Simulation summary

Q: What does rev-vdW-DF2 give for the (110) surface of La2InGa (space group Fm-3m) (16.2 Å film)?
A: The average DOS within approximately ±0.2 eV of the Fermi level is 0.738 states/eV per atom.

Task: estimate the TM result for cubic TiPH (space group F-43m).
Answer: average DOS within approximately ±0.2 eV of the Fermi level 0.610 states/eV per atom and average v$_{F}$ 2.584 10⁵ m/s

Task: estimate the PBEsol+SOC result for hexagonal SrIr$_{3}$B$_{2}$ (space group P6/mmm).
Answer: average DOS within approximately ±0.2 eV of the Fermi level 0.172 states/eV per atom

Q: What does PBEsol give for tetragonal Pd$_{2}$PtCu (space group P4/mmm)?
A: The average DOS within approximately ±0.2 eV of the Fermi level is 1.550 states/eV per atom, the average v$_{F}$ is 2.659 10⁵ m/s, the G$_{Hill}$ is 63.23 GPa, the aggregate Young's modulus Y (VRH) is 172.7 GPa, the single-crystal elastic constant C11 is 335.8 GPa and the single-crystal elastic constant C12 is 130.7 GPa.

Q: What does HSE06 give for a (10-11) slab of rhombohedral Ti$_{2}$In$_{2}$N (space group R-3m) (5.4 Å thick film)?
A: The average DOS within approximately ±0.2 eV of the Fermi level is 0.701 states/eV per atom.

Task: estimate the LDA result for WNbCN (space group Pmma).
Answer: average DOS within approximately ±0.2 eV of the Fermi level 0.246 states/eV per atom

Task: estimate the LDA result for NbHfSTe3 (space group P3m1).
Answer: average DOS within approximately ±0.2 eV of the Fermi level 0.711 states/eV per atom

Q: What does HSE12s give for a (010) slab of monoclinic Zr$_{2}$CoSi$_{2}$ (space group C2/m) (5.8 Å thick film)?
A: The average DOS within approximately ±0.2 eV of the Fermi level is 0.615 states/eV per atom.

Task: estimate the PBEsol result for tetragonal W$_{2}$RhAg (space group I4/mmm).
Answer: average DOS within approximately ±0.2 eV of the Fermi level 0.929 states/eV per atom, average v$_{F}$ 3.597 10⁵ m/s, G$_{Hill}$ 91.28 GPa, aggregate Young's modulus Y (VRH) 246.0 GPa, single-crystal elastic constant C11 331.6 GPa and single-crystal elastic constant C12 302.4 GPa

Q: What does PBEsol give for tetragonal NiAg$_{4}$ (space group I4/mmm)?
A: The average DOS within approximately ±0.2 eV of the Fermi level is 0.507 states/eV per atom.

Task: estimate the PBEsol result for orthorhombic Mn$_{2}$Co$_{3}$In (space group Cmmm).
Answer: average DOS within approximately ±0.2 eV of the Fermi level 0.648 states/eV per atom, near-E$_{F}$ spin polarization 56.41 % and largest atomic spin magnetic moment 2.766 μ_B

Q: What does r²SCAN give for orthorhombic Fe$_{3}$Au$_{5}$ (space group Cmmm)?
A: The average DOS within approximately ±0.2 eV of the Fermi level is 0.691 states/eV per atom and the near-E$_{F}$ spin polarization is -61.22 %.

Q: What does SCAN give for hexagonal NiCu$_{6}$Ge (space group P-6m2)?
A: The average DOS within approximately ±0.2 eV of the Fermi level is 0.348 states/eV per atom.

Task: estimate the AM05 result for B11 TiAu (space group P4/nmm) (+3% biaxial strain in the (110) plane).
Answer: average DOS within approximately ±0.2 eV of the Fermi level 0.535 states/eV per atom, average v$_{F}$ 4.015 10⁵ m/s, E$_{strain}$ 27.30 meV atom⁻¹ and average in-plane stress (tensile positive) 8.202 GPa

Q: What does PBEsol give for rhombohedral Pd$_{3}$InSnBi (space group R3) (remark: doubtful)?
A: The average DOS within approximately ±0.2 eV of the Fermi level is 0.396 states/eV per atom.

Q: What does BLYP+SOC give for tetragonal Sr$_{2}$FeO$_{2}$F$_{2}$ (space group I4/mmm)?
A: The average DOS within approximately ±0.2 eV of the Fermi level is 0.343 states/eV per atom, the largest atomic spin magnetic moment is 2.896 μ_B and the largest absolute orbital contribution to an atom's magnetic moment is 0.047 μ_B.

Q: What does optB88-vdW give for alpha-TiCr$_{2}$ (P = 4 GPa)?
A: The average DOS within approximately ±0.2 eV of the Fermi level is 0.571 states/eV per atom.

Task: estimate the vdW-DF-cx result for tetragonal Sr$_{2}$Ir$_{2}$AlSi (space group P4mm) (-4.5% (001) biaxial strain) (remark: doubtful: it relaxed to a cell whose proportions differ from the given one's by over 8%).
Answer: average DOS within approximately ±0.2 eV of the Fermi level 0.672 states/eV per atom, E$_{strain}$ 55.43 meV atom⁻¹ and average in-plane stress (tensile positive) -8.206 GPa

Task: estimate the r2SCAN+rVV10 result for Pd5AgSe (space group P4/mmm).
Answer: average DOS within approximately ±0.2 eV of the Fermi level 0.441 states/eV per atom

Task: estimate the PBEsol result for trigonal EuLaPd$_{2}$Sb$_{2}$ (space group P-3m1).
Answer: average DOS within approximately ±0.2 eV of the Fermi level 1.865 states/eV per atom, near-E$_{F}$ spin polarization 81.83 %, G$_{Hill}$ 29.01 GPa, aggregate Young's modulus Y (VRH) 77.04 GPa, single-crystal elastic constant C11 152.2 GPa and single-crystal elastic constant C12 104.6 GPa

Task: estimate the AM05+U result for cubic LiIr$_{2}$ (space group Fd-3m).
Answer: average DOS within approximately ±0.2 eV of the Fermi level 1.661 states/eV per atom, single-crystal elastic constant C11 179.1 GPa, single-crystal elastic constant C12 192.5 GPa and single-crystal elastic constant C44 71.26 GPa

Task: estimate the HSE06 result for trigonal Pt$_{2}$Al$_{3}$ (space group P-3m1).
Answer: average DOS within approximately ±0.2 eV of the Fermi level 0.151 states/eV per atom

Task: estimate the r2SCAN+SOC result for tetragonal Mg$_{2}$TiVIr$_{2}$Zn$_{2}$ (space group P-4m2).
Answer: average DOS within approximately ±0.2 eV of the Fermi level 0.656 states/eV per atom

Task: estimate the r2SCAN+rVV10 result for tetragonal Co$_{3}$GeTe$_{4}$ (space group I-42m).
Answer: average DOS within approximately ±0.2 eV of the Fermi level 0.538 states/eV per atom, near-E$_{F}$ spin polarization -87.90 % and largest atomic spin magnetic moment 2.152 μ_B

Task: estimate the SCAN result for hexagonal SnGe (space group P-6m2).
Answer: average DOS within approximately ±0.2 eV of the Fermi level 0.035 states/eV per atom

Q: What does HSE06 give for trigonal MoTa$_{2}$Se$_{3}$Te$_{3}$ (space group P3m1) (lattice parameters set to MoPt$_{2}$Se$_{3}$Te$_{3}$ values)?
A: The average DOS within approximately ±0.2 eV of the Fermi level is 0.455 states/eV per atom.

Q: What does PBEsol give for tetragonal CuSbSn (space group P4/nmm) (remark: doubtful)?
A: The average DOS within approximately ±0.2 eV of the Fermi level is 0.307 states/eV per atom.

Task: estimate the MS-PBEl result for the (100) surface of WRhPt (space group I4mm) (6.9 Å film).
Answer: average DOS within approximately ±0.2 eV of the Fermi level 0.901 states/eV per atom

Q: What does PBEsol give for TaMoAuAl5 (space group Pmm2) (+0.5% biaxial strain in the (100) plane)?
A: The average DOS within approximately ±0.2 eV of the Fermi level is 0.302 states/eV per atom, the E$_{strain}$ is 0.524 meV atom⁻¹ and the average in-plane stress (tensile positive) is 1.089 GPa.

Q: What does r²SCAN give for trigonal Nb$_{2}$Mn (space group P-3m1)?
A: The average DOS within approximately ±0.2 eV of the Fermi level is 0.730 states/eV per atom.

Task: estimate the r²SCAN result for hexagonal La$_{3}$Ag$_{3}$Si$_{2}$Ge (space group P-62m) (lattice parameters set to Gd$_{3}$Ag$_{3}$Si$_{2}$Ge values).
Answer: average DOS within approximately ±0.2 eV of the Fermi level 0.176 states/eV per atom, G$_{Hill}$ 46.72 GPa, aggregate Young's modulus Y (VRH) 123.8 GPa, single-crystal elastic constant C11 151.9 GPa, single-crystal elastic constant C12 79.06 GPa and single-crystal elastic constant C13 108.2 GPa

Task: estimate the BLYP result for distorted 1T-NbTe$_{2}$ (-1.5% biaxial strain parallel to (100), zero out-of-plane strain).
Answer: average DOS within approximately ±0.2 eV of the Fermi level 0.441 states/eV per atom